Calculated properties

* Zn2SnO4(100) [spinel (110)]/ScNiBi(110) interface: r2SCAN+rVV10 with HSE06 band edges valence-band offset (Zn2SnO4 minus ScNiBi) -2.38 eV, conduction-band offset (Zn2SnO4 minus ScNiBi) 0.23 eV